| Crystal | Case | Method | Result |
|---|---|---|---|
| diamond (C) | (Mg<sub>C</sub> + As<sub>C</sub>) complex | DFT-r2SCAN | lowest energy found relative to the nearest pair (charge -1, 2.52 Å apart) 0.01 eV; lowest energy found relative to the nearest pair (charge -1, 2.95 Å apart) 0.25 eV; lowest energy found relative to the nearest pair (charge -1, 3.56 Å apart) 0.76 eV |
| GaN | (C<sub>N</sub> + Al<sub>Ga</sub>) complex | DFT-r2SCAN | lowest energy found relative to the nearest pair (charge -1, 3.23 Å apart) -0.25 eV; lowest energy found relative to the nearest pair (charge -1, 3.73 Å apart) -0.27 eV; lowest energy found relative to the nearest pair (charge -1, 3.74 Å apart) -0.27 eV; lowest energy found relative to the nearest pair (charge -1, 4.54 Å apart) -0.29 eV |